Simulation summary

YSc2GaN4 (Pmm2), on the lattice of YIn2GaN4
functional: DFT-r2SCAN
remark: without LO-TO splitting
highest-frequency Γ mode without LO–TO splitting: 609 cm^-1

Ti2VNi9 (P4/mmm)
functional: DFT-r2SCAN
magnetic moment: 0.10 μB/atom

La2Rh4CoBi3 (P-4m2)
functional: r²SCAN+SOC
calculated E_gap: 0.00 eV

trigonal As1 Ga3 P1 Sb1 (#156), in the In3PAsSb lattice
functional: DFT-PBEsol
min. optical phonon freq. at Γ (imag. as negative): 34.16 cm^-1

orthorhombic Ba1 Ca1 P2 Zn1 (#36), 300 K
functional: r²SCAN+rVV10
cubic-to-harmonic force ratio in percent at classical thermal displacements: 20
Γ_4ph as a percentage of Γ_total for heat-carrying phonons: 4
percent of lattice heat conduction due to interband phonon tunneling: 4

orthorhombic Cr1 F8 Ga1 Na2 (#65)
functional: r²SCAN+U shifted to the HSE06 gap
n_a(589 nm): 1.46
refractive index n_b at 589 nm: 1.41
n_c(589 nm): 1.46

orthorhombic Ba2 Pd2 S3 Se1 (#46)
functional: DFT-HSE06
calculated E_gap: 1.51 eV

rhombohedral Cr3 Mn1 Te8 (#166)
functional: DFT-HSE06
calculated E_gap: 0.00 eV

La3LuO6 (P3m1)
functional: DFT-HSE06
cell volume per atom: 15.5 A^3/atom

Ba3SrCa4Sn2Si2 (Pm), 1 + 1 superlattice
functional: PET-OMat-S (machine-learned potential)
bulk modulus K: 29 GPa

wurtzite-stannite Ag2HgSnSe4
functional: r²SCAN+rVV10
bulk modulus divided by modulus of rigidity: 4.19
longitudinal acoustic velocity: 3.05 km/s
shear wave velocity: 1.30 km/s
average speed of sound: 1.47 km/s
Θ_D: 145 K
κ_L,min: 0.34 W m-1 K-1

Fm-3m Co2MnSi(110) on P-43m Cu3TaSe4(110)
functional: r²SCAN+rVV10 with HSE06 band edges
remark: this method failed a lab check: a barrier's change between two metals on one substrate
electron injection barrier: 1.15 eV
hole injection barrier: 1.24 eV

orthorhombic O8 P2 W1 (#62)
functional: r²SCAN+rVV10
cell volume per atom: 12.7 A^3/atom

wurtzite AlN (P63mc), Ge on Al's site next to Ge on Al's site
functional: DFT-HSE06
remark: the host may rearrange around Ge_Al–Ge_Al(-2)
metastable charge-state transition level (2-/-) referenced to the VBM: 4.76 eV
metastable charge-state transition level (2-/-) under the CBM: 0.84 eV

FrCu3TiS4 (P21/m)
functional: DFT-r2SCAN
enthalpy of formation: -0.98 eV per atom

triclinic C14H28CoNa2O20 (#2)
functional: r²SCAN+U+rVV10
on-site magnetic moment m_Co: 2.62 Bohr magnetons

Mg2HgSe3 (Cc), Se vacancy, site 4a at 0.37 0.09 0.12
functional: DD-RSH-CAM
charge-state transition level (0/2+) referenced to the VBM: 1.75 eV
charge-state transition level (0/2+) under the CBM: 1.08 eV
charge-state transition level (2-/0) referenced to the VBM: 2.63 eV
charge-state transition level (2-/0) under the CBM: 0.20 eV

hexagonal Co1 Si1 Ti1 (#189)
functional: DFT-HSE06
remark: doubtful: the average over energy may be far from the value at the Fermi level itself, and can even change the other way
DOS near E_F (about ±0.2 eV): 0.339 states/eV per atom

tetragonal Mo2 Ta3 (#139)
functional: DFT-r2SCAN
plasma frequency: 7.04 eV
Fermi velocity v_F (rms): 6.09 ×10⁵ m/s
λ × ρ_0: 6.85 ×10⁻¹⁶ Ω m²
lowest plasma frequency ω_p: 6.12 eV
maximum Drude plasma frequency: 7.46 eV
ρ × λ (best axis): 6.01 ×10⁻¹⁶ Ω m²

orthorhombic O7 S1 Te2 (#31), neutral S vacancy (V_{S}), S-rich
functional: r²SCAN+rVV10
defect formation enthalpy ΔH_f: 7.88 eV

orthorhombic Ag5 Zn3 (#65)
functional: MACE-MPA-0 (machine-learned potential)
cell volume per atom: 16.7 A^3/atom

monoclinic ordered Ta0.5Nb0.5W (#6)
functional: DFT-HSE06
DOS near E_F (about ±0.2 eV): 0.650 states/eV per atom
average Fermi velocity: 5.939 10⁵ m/s

tetragonal S1 Zr1 (#129)
functional: rev-vdW-DF2
DOS near E_F (about ±0.2 eV): 0.648 states/eV per atom
average Fermi velocity: 4.997 10⁵ m/s

PdS2 (P21/c)
functional: r²SCAN+rVV10
layer thickness z_max − z_min from atomic coordinates: 1.29 Å
bulk layer spacing d: 3.80 Å
distance of closest approach between atoms of different layers: 3.35 Å